Task: estimate the r2SCAN+rVV10 result for La0.49Ti0.23Zr0.16Hf0.12O1.75 glass (remark: a learned potential made the glass).
Answer: phonon contribution to the entropy at 300 K 2.66 k_B per atom and vibrational zero-point energy 61.2 meV atom⁻¹

Task: estimate the PBEsol+DMFT result for TiIr2Ga in I4/mmm (-3% uniaxial strain along [001]).
Answer: Sommerfeld coefficient 2.428 mJ/(mol K²)

Q: What does r2SCAN, quasi-harmonic to first order, at constant pressure, with the electrons' part, if any give for FeCoB2 in Pmc21?
A: The r2SCAN-calculated heat capacity Cp at 300 K is 74.8 J/(mol K).

Task: estimate the r²SCAN result for CaFe2Si3 in Cmcm.
Answer: energy above the hull (EAH) 21 meV atom⁻¹, atomisation energy per atom 4.60 eV/atom, density of states at the Fermi level 0.24 per eV per atom, band value of the electronic specific heat coefficient 3.30 mJ/(mol K²) and density 4.44 g cm⁻³

Q: What does PBEsol+DMFT give for B19 TiAu martensite?
A: The Sommerfeld coefficient is 13.220 mJ/(mol K²).

Task: estimate the PBEsol+DMFT result for Y2NiAs2 in P63/mmc.
Answer: Sommerfeld coefficient 3.780 mJ/(mol K²)

Q: What does PBEsol+DMFT give for RuCo5Cu2 in Immm?
A: The Sommerfeld coefficient is 133.04 mJ/(mol K²).

Task: estimate the r²SCAN result for Ba2HfZrO6 in Fm-3m.
Answer: heat capacity at constant volume (50 K) 50 J/(mol K), heat capacity at constant volume (100 K) 112 J/(mol K), heat capacity at constant volume (200 K) 178 J/(mol K), heat capacity at constant volume (298 K) 208 J/(mol K), heat capacity at constant volume (600 K) 237 J/(mol K) and heat capacity at constant volume (1000 K) 245 J/(mol K)

Q: What does r2SCAN+rVV10 give for HgGaSbTe in R3m?
A: The S_vib(50 K) is 43.6 J/(mol K), the S_vib(100 K) is 87.6 J/(mol K), the S_vib(200 K) is 147.6 J/(mol K), the S_vib(298 K) is 185.2 J/(mol K), the S_vib(600 K) is 254.0 J/(mol K) and the S_vib(1000 K) is 304.4 J/(mol K).

Task: estimate the r²SCAN result for Y4Cu2AuSb8 in I-42m.
Answer: energy above the hull (EAH) 37 meV atom⁻¹, atomisation energy per atom 3.93 eV/atom, density of states at the Fermi level 0.29 per eV per atom, band value of the electronic specific heat coefficient 10.2 mJ/(mol K²), density 7.48 g cm⁻³ and energy of formation including the spin-orbit interaction -0.734 eV/atom

Q: What does PBEsol+DMFT give for HfZr2CoNi2Al3 in Amm2 (+2% equibiaxial strain in (001))?
A: The Sommerfeld coefficient is 16.533 mJ/(mol K²).

Q: What does r2SCAN+rVV10 give for CsEuS2 in R-3m?
A: The energy above the hull (EAH) is 30 meV atom⁻¹, the atomisation energy per atom is 4.19 eV/atom, the density of states at the Fermi level is 0.66 per eV per atom, the band value of the electronic specific heat coefficient is 6.20 mJ/(mol K²) and the density is 4.78 g cm⁻³.

Q: What does PBEsol+DMFT give for Co3CSn in R-3m?
A: The Sommerfeld coefficient is 34.395 mJ/(mol K²).

Q: What does r2SCAN+rVV10 give for Ca3MgTe4 in P4/mmm?
A: The heat capacity at constant volume (50 K) is 88.0 J/(mol K), the heat capacity at constant volume (100 K) is 151.2 J/(mol K), the heat capacity at constant volume (200 K) is 184.8 J/(mol K), the heat capacity at constant volume (298 K) is 192.8 J/(mol K), the heat capacity at constant volume (600 K) is 197.6 J/(mol K) and the heat capacity at constant volume (1000 K) is 199.2 J/(mol K).

Q: What does r²SCAN give for BiCuTeO6 in Pc?
A: The energy above the hull (EAH) is 99 meV atom⁻¹, the atomisation energy per atom is 3.76 eV/atom, the density of states at the Fermi level is 0.09 per eV per atom, the band value of the electronic specific heat coefficient is 1.89 mJ/(mol K²), the density is 7.35 g cm⁻³ and the energy of formation including the spin-orbit interaction is -0.867 eV/atom.

Q: What does r²SCAN give for Rb2NaRhF6 in Fm-3m?
A: The heat capacity at constant volume (50 K) is 64 J/(mol K), the heat capacity at constant volume (100 K) is 131 J/(mol K), the heat capacity at constant volume (200 K) is 193 J/(mol K), the heat capacity at constant volume (298 K) is 218 J/(mol K), the heat capacity at constant volume (600 K) is 240 J/(mol K) and the heat capacity at constant volume (1000 K) is 246 J/(mol K).

Task: estimate the r²SCAN result for Y2NiN2 in I4/mmm.
Answer: energy above the hull (EAH) 92 meV atom⁻¹, atomisation energy per atom 5.97 eV/atom, density of states at the Fermi level 0.13 per eV per atom, band value of the electronic specific heat coefficient 1.50 mJ/(mol K²) and density 6.16 g cm⁻³

Q: What does r²SCAN give for FePd6Cu5 in Cmmm?
A: The energy above the hull (EAH) is 0.0 meV atom⁻¹, the atomisation energy per atom is 4.22 eV/atom, the density of states at the Fermi level is 0.30 per eV per atom, the band value of the electronic specific heat coefficient is 8.5 mJ/(mol K²) and the density is 10.52 g cm⁻³.

Task: estimate the r²SCAN result for Pd6InSb in P-6m2.
Answer: energy above the hull (EAH) 27 meV atom⁻¹, atomisation energy per atom 4.13 eV/atom, density of states at the Fermi level 0.34 per eV per atom, band value of the electronic specific heat coefficient 6.48 mJ/(mol K²), density 11.32 g cm⁻³ and energy of formation including the spin-orbit interaction -0.432 eV/atom

Task: estimate the PBEsol+DMFT result for TaNi2Al in Fm-3m (-0.5% biaxial strain in the (001) plane).
Answer: Sommerfeld coefficient 5.488 mJ/(mol K²)
When unstrained TaNi2Al (Heusler, Fm-3m) is measured, the Sommerfeld coefficient is 10.008 mJ/(mol K²).

Q: What does r²SCAN give for FeNi2Pt8 in C2/m?
A: The energy above the hull (EAH) is 38 meV atom⁻¹, the atomisation energy per atom is 5.55 eV/atom, the density of states at the Fermi level is 0.84 per eV per atom, the band value of the electronic specific heat coefficient is 21.8 mJ/(mol K²), the density is 18.24 g cm⁻³ and the energy of formation including the spin-orbit interaction is -0.140 eV/atom.

Q: What does r²SCAN give for YTaRu2 in P4/mmm?
A: The energy above the hull (EAH) is 0.0 meV atom⁻¹, the atomisation energy per atom is 6.63 eV/atom, the density of states at the Fermi level is 0.35 per eV per atom, the band value of the electronic specific heat coefficient is 3.28 mJ/(mol K²), the density is 11.15 g cm⁻³ and the energy of formation including the spin-orbit interaction is -0.462 eV/atom.

Task: estimate the PBEsol+DMFT result for MnFeB8 in P2/m.
Answer: Sommerfeld coefficient 15.56 mJ/(mol K²)

Task: estimate the r2SCAN+rVV10, harmonic, at constant volume result for GeOF2 in Pna21 (remark: relaxed again to a b axis 9% shorter than its try's).
Answer: harmonic vibrational heat capacity at 298 K calculated with r2SCAN 75.2 J/(mol K)